Calculated properties

Compound & Space group & Theory & B$_0$ [GPa] \\
\hline
Mg$_2$Sn$_2$As$_3$P & C2 & r2SCAN+rVV10 & 57 \\
Mo$_3$Ir$_2$Cu$_3$ & Amm2 & PET-MAD-S 1.6 (machine-learned potential) & 203 \\
La$_4$PdPt$_3$Si$_4$ & Cc & PET-OMat-S (machine-learned potential) & 100 \\
Ga$_{6}$Fe$_{6}$Tb & No. 71 & r2SCAN & 125 \\
Ca$_4$RhAg$_3$ & R-3m & r2SCAN & 47 \\
Hf3Al3C5 & P63/mmc & r2SCAN & 213 \\
Ni$_7$O$_8$ & Fm-3m & r2SCAN+U & 191 \\
Mn$_3$NiP$_2$ & Pmc2$_1$ & r2SCAN & 98 \\
Ca2FeCo3Si2P2 & C2 & PBEsol & 129 \\
Ruddlesden-Popper Sr2HfO4 & I4/mmm & r2SCAN & 133 \\
Ti$_3$TaMn$_2$ & P4/mmm & r2SCAN & 126 \\
Nb$_6$RhPt & Pm-3 & r2SCAN & 215 \\
Tl$_2$Mn$_2$(SO$_4$)$_3$ & P2$_1$3 & r2SCAN+U & 52 \\
Si2CSn & Fmm2 & PBEsol & 100 \\
Sr$_4$Mn$_3$O$_{10}$ & Cmce & r2SCAN+U & 116 \\
RbLiCdS$_2$ & I-4m2 & r2SCAN+rVV10 & 30 \\